crystal	symmetry	system	functional	remark	result
Y2ZrCu6	#191	-	DFT (r2SCAN)	-	nearest neighbours (Cu–Cu) 2.40 Å; nearest neighbours (Zr–Cu) 2.93 Å; nearest neighbours (Y–Cu) 2.96 Å
Sc8PtIn3	#186	-	DFT (r2SCAN)	-	volume 22.5 Å³/atom
Ti3Sn2N5	C2/m	(100) surface, 5.0 Å film	DFT (PBEsol)	-	surface energy 0.22 J/m2
SCBO	#140	-	r²SCAN+U	-	Curie Weiss temperature -67 K
Cs2SeF2Cl4	I4/mmm	-	hybrid DFT (HSE06)	-	lowest optical phonon at the zone centre (negative if imaginary) -28.55 cm⁻¹
ordered Mg0.5Cd0.5Se0.5S0.5	#25	(001) plane strained biaxially by -2.25%	r²SCAN+D4	-	volume 19.6 Å³/atom
Sr2Cr3As2O2	I-4m2	at 8 GPa	hybrid DFT (HSE06)	-	net magnetic moment 0.33 μB/atom
Ba4OBr6	#186	-	r²SCAN+rVV10 and r²SCAN	-	strongest Raman line 89 cm-1; strongest Raman line percent of area 15; strongest Raman line efficiency 28 ×10⁻⁹ per cm per sr; total Raman efficiency 190 ×10⁻⁹ per cm per sr; mean electronic permittivity 3.31
ordered Sr0.5Ca0.5LaTe2	#10	-	r²SCAN+rVV10	-	states at Fermi level with spin-orbit coupling 0.47 per eV per atom
TbCoO3	Pnma	-	DFT (r2SCAN)	-	formation energy -2.63 eV/atom
V5Ru6Ga	#65	recoil-free γ-ray resonance absorption by ruthenium-99	DFT (r2SCAN)	-	mean isomer shift against Ru metal -0.05 mm/s
Y5Ag	#123	-	PET-MAD-S 1.6 (machine-learned potential)	-	shear modulus (Hill average) 20.40 GPa; Young's modulus (Hill average) 52.74 GPa; elastic constant C11 68.97 GPa; elastic constant C12 25.24 GPa; elastic constant C13 32.84 GPa; elastic constant C33 61.69 GPa
LaCu2Si	#194	-	DFT (r2SCAN)	-	interband ε2 (3 eV) 7.4; interband ε2 (5 eV) 7.6
Ni7Sn	#225	-	DFT (r2SCAN)	-	states at the Fermi level per eV per atom of its element (Ni 3d) 0.83; states at the Fermi level per eV per atom of its element (Sn 5s) 0.046; states at the Fermi level per eV per atom of its element (Sn 5p) 0.16
gold oxychloride	#2	-	r²SCAN+D3(BJ)	-	lowest optical phonon at the zone centre (negative if imaginary) 99.48 cm⁻¹
CaCo2BP(100) surface	#107	7.2 Å thick layer	HSE12s	-	theoretical band gap 0.00 eV
GeP	R3m	at 300 K	r²SCAN+rVV10	-	lattice thermal conductivity (a) 70 W/(m K); lattice thermal conductivity (b) 70 W/(m K); lattice thermal conductivity (c) 3.6 W/(m K)
Ba3ThSe7	#44	free carriers (electrons)	HSE06 + spin-orbit coupling	-	highest power factor over relaxation time (300 K) 14 ×10¹⁰ W/(m K² s); highest power factor over relaxation time (600 K) 29 ×10¹⁰ W/(m K² s); highest power factor over relaxation time (900 K) 41 ×10¹⁰ W/(m K² s)
V6MoMn5	#71	-	DFT (r2SCAN)	-	volume 13.4 Å³/atom
Cs2AuBr	#123	neutral Cs vacancy, Cs-rich limit	r²SCAN+rVV10	-	formation energy 3.78 eV
Sr3LaRhO6	#167	calculated at 600 K	DFT (r2SCAN)	-	frequency below which heat is carried in 100 nm grains (50%) 70 cm-1; frequency below which heat is carried in 100 nm grains (90%) 228 cm-1
CuMg14ZnO16	#47	-	DFT (r2SCAN)	-	shear modulus 122 GPa; Young's modulus 295 GPa; Poisson ratio 0.21; density 4.03 g/cm³; hydrostatic bulk modulus 169 GPa; universal anisotropy index 0.24
La2Ti2SiO9	#12	holes in the valence band	r²SCAN + spin-orbit coupling	-	Seebeck coefficient at 900 K (doping 1e+18 per cm³) 824 μV/K; Seebeck coefficient at 900 K (doping 1e+19 per cm³) 626 μV/K; Seebeck coefficient at 900 K (doping 1e+20 per cm³) 428 μV/K; Seebeck coefficient at 900 K (doping 1e+21 per cm³) 233 μV/K
MnBi2Te4	#2	neutral Mn vacancy (site 2 of 2), 28-atom supercell	DFT (r2SCAN)	not the ground state	mean outward shift of the defect site's first shell of neighbours 0.099 Å; largest shift of a host atom 0.196 Å